Calculated properties

With DFT (PBEsol), we obtain for the (10-10) surface plane of Hf2 Mn3 Ta1 (P-3m1, trigonal) (no spin) a WF of 3.70 eV. Calculations on As2 Cs3 Er1 O8 (P-3m1, trigonal) with r2SCAN meta-GGA yield a Cs 5p orbital occupancy per atom of 5.9, an occupied Cs 5p band center relative to the valence band maximum of -6.43 eV, an Er 5d orbital occupancy per atom of 1.2, an occupied Er 5d band center relative to the valence band maximum of -2.97 eV, an As 4s orbital occupancy per atom of 0.5 and an occupied As 4s band center relative to the valence band maximum of -7.84 eV. With r²SCAN with HSE06 band edges, we obtain for YSi on Si(110), with segregated Al (remark: this method failed its lab check) a φBn of 0.69 eV and a φBp of 0.43 eV. Calculations on holes in calcium hydroxide-II with HSE06 + SOC yield a maximum power factor divided by relaxation time at 300 K of 24 ×10¹⁰ W/(m K² s), a maximum power factor divided by relaxation time at 600 K of 38 ×10¹⁰ W/(m K² s) and a maximum power factor divided by relaxation time at 900 K of 42 ×10¹⁰ W/(m K² s). Calculations on Y2MoMnSi2C (Cm) with r2SCAN meta-GGA yield a calculated energy gap of 0.00 eV. Calculations on La2Pt3InAl4 (P-4m2) with r2SCAN meta-GGA yield an average volume per atom of 20.4 Å^3/atom. With isotropic Eliashberg theory in r²SCAN, we obtain for Lu5 Sb1 Te5 (C2/m, monoclinic) a r2SCAN-based critical temperature within the isotropic Migdal–Eliashberg formalism of 0.0 K. With r2SCAN meta-GGA, we obtain for Ca2RhAg3 (R-3m) a smallest silver–silver separation d_min of 2.75 Å, a nearest-neighbour Rh–Ag distance of 2.82 Å and a nearest-neighbour Ca–Rh distance of 3.22 Å. With r²SCAN+D3(BJ), we obtain for a gold substitutional on scandium (Au_{Sc}) in monoclinic wolframite scandium niobate (1 in 4) a total magnetic moment per cell of 2 μB and a largest local magnetic moment (spin contribution) of 0.917 μB. With HSE06 hybrid DFT, we obtain for the (11-20) surface plane of Au1 Sb1 (R-3m, rhombohedral) (6.1 Å film) a calculated energy gap of 0.00 eV. With r²SCAN+U, we obtain for the (001) surface plane of Ba2 O4 V1 (P21/c, monoclinic) (terminated by Ba over O, from the bulk band edges) (remark: The ionisation energy lies outside the usual range, so it may be wrong) a conduction band minimum below the vacuum level of 0.51 eV. Calculations on Ge3Si2C (P3m1) with HISS yield a min. optical phonon freq. at Γ (imag. as negative) of 81.57 1/cm.